DFT results

crystal	space group	method	remark	result
LaScBiAlO6	R3	SevenNet-0 (machine-learned potential)	-	unit cell volume (hexagonal axes, Z = 3) 401.8 Å³
WMoRuO9	P4mm	TPSS	-	unit cell volume 165.6 Å³; number of atoms in the cell 12
ZnTe	F-43m	r2SCAN	-	cell volume 228.5 Å³; number of atoms in the cell 8; volume per atom 28.57 Å³
Sn5Ge11	Pm	PBEsol	-	unit-cell volume 421.9 Å³; number of formula units Z 1; volume per atom 26.37 Å³
WAl	P4/nmm	r2SCAN	-	volume of the unit cell (4 atoms) 61.36 Å³; volume per atom 15.34 Å³
Ag2NiO2	R-3m	RPBE	-	unit-cell volume (hexagonal axes, 15 atoms) 193.9 Å³
HfNiGa	P-62c	r2SCAN	-	unit cell volume 272.9 Å³; number of atoms in the cell 18
TaNb5N6	P-6	PBEsol	-	conventional cell volume 134.9 Å³; number of formula units Z 1
PtNiS2	R3m	PBE+D3(BJ)	-	cell volume V (hexagonal axes) 189.5 Å³; number of atoms in the cell 12
Cu2SrCaMg2Si2N6	C2	r2SCAN	-	conventional cell volume 340.4 Å³; number of formula units Z 2
SiNF7	R3m	r²SCAN+rVV10	-	cell volume (hexagonal axes) 429.3 Å³; number of formula units Z 3
NaCa3Ta4N8	R-3m	r2SCAN	-	unit cell volume (hexagonal axes) 575.3 Å³; number of formula units Z 3
CdNpMoO6	P42nm	r²SCAN+U	-	cell volume V (18 atoms) 236.7 Å³
Pb3CdS3Se	R3m	PBEsol	-	unit cell volume (hexagonal axes, Z = 3) 593.0 Å³; volume per atom 24.71 Å³
Ba2CaNbSe6	C2/m	r2SCAN	-	unit cell volume (20 atoms) 584.4 Å³; volume per atom 29.22 Å³
CsMgF3	Pm-3m	PBE	-	cell volume (5 atoms) 77.88 Å³; volume per atom 15.58 Å³
Zr3TiSe2Te6	P2/m	rev-vdW-DF2	-	unit cell volume 336.0 Å³; number of atoms in the cell 12
W4TcP5	Cm	PBEsol	-	volume of the conventional unit cell (20 atoms) 282.8 Å³
TlGeS2	Pnma	r2SCAN	-	cell volume V 853.1 Å³; number of atoms in the cell 32; volume per atom 26.66 Å³
D022 HfGa3	I4/mmm	PBE	-	unit-cell volume 138.4 Å³; number of atoms in the cell 8
CoPd2NiGe8	C2	r2SCAN	-	volume of the unit cell 382.3 Å³; number of atoms in the cell 24; volume per atom 15.93 Å³
Li2SiTeSe2	Cmc21	HSE06+D3	-	cell volume V 559.0 Å³; number of formula units Z 4; volume per atom 23.29 Å³
NaK4NBr2	R-3m	PBEsol	-	cell volume V (hexagonal axes, 24 atoms) 729.3 Å³
SnCl4	P2/c	PBE+D3(BJ)	-	cell volume (10 atoms) 272.1 Å³
Cr2B (dichromium boride)	I4/mcm	r2SCAN	-	cell volume V 110.8 Å³; number of atoms in the cell 12
CaY2Te4	P2/m	r2SCAN	-	cell volume V (7 atoms) 244.2 Å³
CaY3	Pmm2	SCAN	-	unit cell volume (Z = 1) 138.1 Å³
CuPtO2	Pmna	PBE	-	unit-cell volume 97.68 Å³; number of atoms in the cell 8
Pt7Cu4	P-1	PET-OMAD-S (machine-learned potential)	-	unit-cell volume 152.1 Å³; number of formula units Z 1; volume per atom 13.82 Å³
Ni4Pd2Pt3	C2/m	r2SCAN	-	cell volume V (18 atoms) 240.7 Å³; volume per atom 13.37 Å³
HfS3	P21/m	rev-vdW-DF2	-	volume of the unit cell 161.8 Å³; number of atoms in the cell 8
Ca2LaFeO6	Fm-3m	PBEsol	not the ground state	unit cell volume 541.2 Å³; number of formula units Z 4; volume per atom 13.53 Å³